MoSSe/Bi2Te3 heterobilayer / r2SCAN+rVV10 / adhesion energy 15.3 meV/Å² / interlayer distance d 3.59 angstrom / interface dipole 0.00102 eV
SnSb2Te4/PbI2 heterobilayer / r2SCAN+rVV10 / adhesion energy 10.77 meV/Å² / interlayer distance d 3.754 angstrom
In2Se3-tet on HfNBr / r2SCAN+rVV10 / adhesion energy 12.5 meV/Å² / interlayer distance d 3.56 angstrom / interface dipole 0.0569 eV
LaOCl on ZrNI / r2SCAN+rVV10 / adhesion energy 12.1 meV/Å² / interlayer distance d 3.53 angstrom / interface dipole -0.0293 eV
WSi2N4/phosphorene heterobilayer / r2SCAN+rVV10 / adhesion energy 19.3 meV/Å² / interlayer distance d 3.44 angstrom / interface dipole -0.168 eV
BiOBr/GeS heterobilayer / r2SCAN+rVV10 / adhesion energy 13.54 meV/Å² / interlayer distance d 3.374 angstrom / interface dipole -0.097 eV
Bi2Te2Se/MoSe2 heterobilayer / r2SCAN+rVV10 / adhesion energy 15.3 meV/Å² / interlayer distance d 3.60 angstrom / interface dipole -0.0148 eV
PtTeSe/PbI2 heterobilayer / r2SCAN+rVV10 / adhesion energy 11.1 meV/Å² / interlayer distance d 3.54 angstrom / interface dipole 0.153 eV
YOI/BiOI heterobilayer / r2SCAN+rVV10 / adhesion energy 10.7 meV/Å² / interlayer distance d 3.83 angstrom / interface dipole -0.0116 eV
GeH/BiTeI heterobilayer / r2SCAN+rVV10 (remark: unreliable, as it has next to no gap) / adhesion energy 7.32 meV/Å²
In2Se3-oct/PbI2 heterobilayer / r2SCAN+rVV10 / adhesion energy 10.07 meV/Å² / interlayer distance d 3.593 angstrom / interface dipole 0.104 eV
MoSeS/BiTeCl heterobilayer / r2SCAN+rVV10 / adhesion energy 12.16 meV/Å² / interlayer distance d 3.335 angstrom
InOBr/Bi2Te2Se heterobilayer / r2SCAN+rVV10 / adhesion energy 10.8 meV/Å² / interlayer distance d 3.58 angstrom / interface dipole -0.0123 eV
PbBi2Te4 on WS2 / r2SCAN+rVV10 / adhesion energy 15.38 meV/Å² / interlayer distance d 3.502 angstrom
Sb2Te3/phosphorene heterobilayer / r2SCAN+rVV10 / adhesion energy 17.38 meV/Å² / interlayer distance d 3.442 angstrom / interface dipole -0.096 eV
InSe/WS2 heterobilayer / r2SCAN+rVV10 / adhesion energy 14.38 meV/Å² / interlayer distance d 3.469 angstrom / interface dipole 0.023 eV
MgI2/In2Se3-tet heterobilayer / r2SCAN+rVV10 / adhesion energy 10.0 meV/Å² / interlayer distance d 3.65 angstrom / interface dipole -0.0647 eV
WSSe/MoO3 heterobilayer / r2SCAN+rVV10 (remark: unreliable, as it has next to no gap) / adhesion energy 13.94 meV/Å²
MoSeS on ZrS2 / r2SCAN+rVV10 / adhesion energy 15.45 meV/Å² / interlayer distance d 3.353 angstrom / interface dipole -0.025 eV
WSe2/SnSe2 heterobilayer / r2SCAN+rVV10 / adhesion energy 15.0 meV/Å² / interlayer distance d 3.52 angstrom / interface dipole -0.0528 eV
HfSe2/GaSe heterobilayer / r2SCAN+rVV10 / adhesion energy 12.9 meV/Å² / interlayer distance d 3.51 angstrom / interface dipole 0.0706 eV
ZrSe2 on GaSe / r2SCAN+rVV10 / adhesion energy 13.04 meV/Å² / interlayer distance d 3.474 angstrom / interface dipole 0.117 eV